DFT results

Formula, Space group, Theory, Result
tetragonal GaCu7Si2, "I4/mmm, no. 139", DFT-PBEsol, bulk modulus B 138 GPa
hexagonal Nb2SrBa3O9, "P6_3/m, no. 176", DFT (r2SCAN), maximum phonon frequency 807 cm-1; phonon band center 288 cm-1; Θ_D from the first moment of the phonon DOS 552 K; width of the widest forbidden frequency range between phonon bands 45 cm-1; zero-point energy 53.5 meV per atom; specific heat at constant volume at 298 K 0.371 kJ/(kg K)